Computed values

GaN, N-vacancy-assisted migration of N-site O, charge state +2
functional: DFT-r2SCAN
remark: The guest and the vacancy have formal charges of one sign, so they may repel, and be kept together only by the definition; this method missed its lab check
migration barrier (within the (0 0 1) plane): 4.00 eV

LaCo$_6$Ge$_6$ in P6/mmm
functional: DFT-r2SCAN
net magnetic moment: 0.00 μB/atom

MgMn$_2$S$_4$ in P2/m
functional: DFT-r2SCAN
mean Bader basin volume (Mg): 5.4 Å³
mean Bader basin volume (Mn): 10.4 Å³
mean Bader basin volume (S): 26.0 Å³

a-Al$_{0.4286}$N$_{0.1429}$O$_{0.4286}$, P$_{\mathrm{Al}}$
functional: DFT-HSE06
remark: this method failed its lab check in oxides; a learned potential made the glass; often metastable
standard deviation over sites of the transition level above valence band (0/-1): 0.89 eV